Calculated properties

Mn6C2N in I41/amd by r²SCAN+rVV10 → highest magnetic moment on any atom 3.01 Bohr magnetons, saturation magnetic polarisation Js 0.00 T, Fermi-level spin polarization magnitude 0.00 %, energetic preference for ferromagnetism over the lowest-lying alternative ordering -86 meV per magnetic atom
Cu3OF5 in P-1 by r²SCAN → rigidity modulus 36.2 GPa, elastic modulus 95.4 GPa, Poisson ratio 0.32, calculated density 5.08 g cm⁻³, bulk modulus under hydrostatic loading 79.8 GPa, elastic anisotropy (universal index) 1.6
Ba4BiAsCl2 in P2/m by r²SCAN+rVV10 → electron band mass 0.47 m₀
LiCoC4O4 in P-43m by HSE06+BSE → energy of the first bright exciton 2.745 eV